First-principles data

Compound, Symmetry, Method, DOS at the Fermi level [per eV per atom]
NiPd2Al3, P4/mmm, r²SCAN, 0.33